Simulation summary

Within HSE06+SOC, conduction electrons in AgF5Mg2 (No. 63) is found to have a Seebeck coefficient α for a doping density of 1e+18/cm³ at 600 K of -512 μV K⁻¹, a Seebeck coefficient α for a doping density of 1e+19/cm³ at 600 K of -316 μV K⁻¹ and a Seebeck coefficient α for a doping density of 1e+20/cm³ at 600 K of -139 μV K⁻¹.